r2SCAN meta-GGA predicts that orthorhombic PtZnGe (space group #62) has a formation enthalpy of -0.30 eV per atom.
r2SCAN meta-GGA predicts that tetragonal Ti3Mn2Rh (space group #123) has a formation enthalpy of -0.42 eV per atom.
TM gives cubic ZrSnPt6 (space group #225) a formation enthalpy of -0.71 eV per atom.
r²SCAN+D3(BJ)-ATM predicts that trigonal Hg3SSe2 (space group #156) has a formation enthalpy of -0.24 eV per atom.
RPA@r²SCAN gives NbRuPtPd (space group Pmmm) a formation enthalpy of -0.45 eV per atom.
r²SCAN+U+rVV10 predicts that monoclinic Rb3Ni2Cl8 (space group #5) has a formation enthalpy of -1.43 eV per atom.
r2SCAN meta-GGA gives Cu2GeSSe2 (space group Cmc21) a formation enthalpy of -0.32 eV per atom.
r²SCAN+rVV10 gives orthorhombic ZrSnTe4 (space group #36) a formation enthalpy of -0.64 eV per atom.
r²SCAN+rVV10 gives hexagonal Ba3Sr3As4P2 (space group #189) a formation enthalpy of -1.26 eV per atom.
RPA@r²SCAN gives tetragonal SnGeO4 (space group #82) a formation enthalpy of -1.64 eV per atom.
r2SCAN meta-GGA gives orthorhombic Ta4WRu (space group #65) a formation enthalpy of -0.28 eV per atom.
rev-vdW-DF2 predicts that rhombohedral AlSiTe (space group #166) has a formation enthalpy of -0.25 eV per atom.